Calculated properties

Task: estimate the G0W0@HSE06 (with r²SCAN's spin-orbit coupling added) result for Ag3PTe4 (Pmn21) (start: HSE06).
Answer: least direct gap by G0W0 from HSE06 with spin-orbit coupling 0.72 eV and excess of the least direct gap over the band gap by G0W0 from HSE06 with spin-orbit coupling 0.00 eV